1. Ni$_{3}$InAl$_{2}$ in #123: r2SCAN meta-GGA energy above the convex hull 39 meV atom⁻¹, cohesive energy 4.41 eV per atom, Fermi-level density of states 0.35 per eV per atom, bare Sommerfeld coefficient 4.92 mJ/(mol K²), ρ 7.42 g cm⁻³
2. Rh$_{2}$Au$_{2}$Zn$_{3}$ in #166: r2SCAN meta-GGA energy above the convex hull 96 meV atom⁻¹, cohesive energy 3.44 eV per atom, Fermi-level density of states 0.23 per eV per atom, bare Sommerfeld coefficient 3.85 mJ/(mol K²), ρ 12.42 g cm⁻³, E$_{form}$ (SOC) -0.283 eV per atom
3. WMoVSe$_{6}$ in #8, 2D sheet, number of layers: 1: PBEsol+DMFT Sommerfeld coefficient γ 48.339 mJ/(mol K²)
4. Tc2PdPt8 in C2/m, element: Pt: PBEsol, harmonic ω$_{upper}$/ω$_{lower}$ for the first phonon band gap (PBEsol, 1 if none) 1, harmonic ZPVE at the GGA-PBEsol level 26.6 meV atom⁻¹, vibrational entropy at 298 K (PBEsol) 397 J/(mol K), normalized first moment of the Pt partial phonon DOS (PBEsol) 131 cm^-1, PBEsol average force constant of platinum 214 N/m, Pt RMS thermal displacement per Cartesian direction at 0 K from PBEsol 0.02729 angstrom